At the r2SCAN level, Cs3F7Ir [P4/mbm, No. 127] shows a mean Bader basin volume V_Bader of Cs of 34.8 Å³, a mean Bader basin volume V_Bader of Ir of 11.9 Å³ and a mean Bader basin volume V_Bader of F of 15.7 Å³.
At the HSE06 level, Mo2NiSi2 [P4/mbm, No. 127] shows a V/N of 13 A^3/atom.
At the r2SCAN level, Ga4Mg3Pd4 [Immm, No. 71] shows an unscreened free-carrier plasma energy ħω_p of 5.27 eV, a smallest principal Drude plasma energy ħω_p of 4.82 eV, a first (lowest) plasmon energy of 13.26 eV, a −ε1/ε2 at 633 nm of 0.98, a solar absorptance of an opaque sample of 25 % and a T_lum (film thickness 10 nm) of 28 %.
At the r2SCAN level, BaRu2Si2 [I4/mmm, No. 139] shows an avg. Im ε_inter for λ from 800 to 2500 nm of 15.